Computed values

Q: What does PBEsol give for the BaInGe(11$\bar{2}$0) surface [P3m1, no. 156] (film 9.1 angstroms in thickness)?
A: The electronic DOS in a window of about ±0.2 eV centered on the Fermi energy is 0.689 states/eV per atom.

Task: estimate the HSE06 result for ZrTa$_2$C [Cmmm, no. 65].
Answer: electronic DOS in a window of about ±0.2 eV centered on the Fermi energy 0.462 states/eV per atom and Fermi velocity averaged over the Fermi surface 4.488 10⁵ m/s

Task: estimate the MS-PBEl result for Sc2Pd2AgAu [Amm2].
Answer: electronic DOS in a window of about ±0.2 eV centered on the Fermi energy 0.579 states/eV per atom

Q: What does LDA give for inverse Heusler Fe2CoSi [F-43m]?
A: The electronic DOS in a window of about ±0.2 eV centered on the Fermi energy is 0.602 states/eV per atom, the Fermi velocity averaged over the Fermi surface is 3.055 10⁵ m/s, the spin polarization ratio near the Fermi energy is 3.21 % and the largest atomic spin magnetic moment is 2.450 μB.

Q: What does SOGGA give for Ca$_4$AgTiN$_2$ [Amm2, no. 38]?
A: The electronic DOS in a window of about ±0.2 eV centered on the Fermi energy is 0.479 states/eV per atom, the spin polarization ratio near the Fermi energy is 22.67 % and the largest atomic spin magnetic moment is 1.657 μB.

Q: What does PBEsol give for DyTi$_2$InGa$_3$ [Fmm2, no. 42]?
A: The electronic DOS in a window of about ±0.2 eV centered on the Fermi energy is 1.775 states/eV per atom, the spin polarization ratio near the Fermi energy is -54.24 % and the largest atomic spin magnetic moment is 4.713 μB.

Q: What does MS2 give for iron tetraboride [Pnnm, no. 58] (uniaxial strain ε = +1% along [010])?
A: The electronic DOS in a window of about ±0.2 eV centered on the Fermi energy is 0.302 states/eV per atom.

Task: estimate the HSE06 result for ordered Ta$_{0.5}$Nb$_{2.5}$Ir [P$\bar{4}$m2, no. 115].
Answer: electronic DOS in a window of about ±0.2 eV centered on the Fermi energy 0.266 states/eV per atom

Q: What does MS1 give for LaRhGa$_5$ [P4/mmm, no. 123]?
A: The electronic DOS in a window of about ±0.2 eV centered on the Fermi energy is 0.302 states/eV per atom.

Q: What does PBEsol give for the Hf$_5$Mn$_4$Ga(110) surface [P4/mmm, no. 123] (film 6.7 angstroms in thickness)?
A: The electronic DOS in a window of about ±0.2 eV centered on the Fermi energy is 1.091 states/eV per atom, the spin polarization ratio near the Fermi energy is -47.48 % and the largest atomic spin magnetic moment is 2.388 μB.

Task: estimate the PBEsol result for WAl [Pmma, no. 51] (keeping the WIr lattice).
Answer: electronic DOS in a window of about ±0.2 eV centered on the Fermi energy 0.509 states/eV per atom, Fermi velocity averaged over the Fermi surface 5.814 10⁵ m/s, Drude ħω_p (rms average over x, y and z) 6.299 eV and direction-averaged ρλ 8.434 10⁻¹⁶ Ω m²

Q: What does r2SCAN give for TiPt$_2$Al$_5$ [I4/mmm, no. 139] (uniaxial strain ε = -2.4% along [100])?
A: The electronic DOS in a window of about ±0.2 eV centered on the Fermi energy is 0.285 states/eV per atom, the total energy per atom referenced to zero strain is 5.133 meV atom⁻¹ and the applied uniaxial stress (σ > 0 for tension) is -4.597 GPa.

Q: What does LDA give for MgNiCuZn [F$\bar{4}$3m, no. 216] (under 10 GPa pressure)?
A: The electronic DOS in a window of about ±0.2 eV centered on the Fermi energy is 0.372 states/eV per atom and the Fermi velocity averaged over the Fermi surface is 8.490 10⁵ m/s.

Q: What does PBEsol give for BaPtAu$_4$ [Cmmm, no. 65] (under 4 GPa pressure)?
A: The electronic DOS in a window of about ±0.2 eV centered on the Fermi energy is 0.277 states/eV per atom.

Task: estimate the HSE06 result for WPt$_2$ [I4/mmm, no. 139].
Answer: electronic DOS in a window of about ±0.2 eV centered on the Fermi energy 0.217 states/eV per atom

Task: estimate the r2SCAN result for NbW [Amm2] (-1.6% uniaxial strain along [001]).
Answer: electronic DOS in a window of about ±0.2 eV centered on the Fermi energy 0.644 states/eV per atom, total energy per atom referenced to zero strain 2.137 meV atom⁻¹ and applied uniaxial stress (σ > 0 for tension) -2.811 GPa